Simulation summary

We ran BEEF-vdW against the same mixture relaxed again on Ag2PtZrO5 in Pnma, orthorhombic (compare: mixture) and found that its reaction energy for formation from competing phases with the BEEF-vdW functional is -11 meV/atom.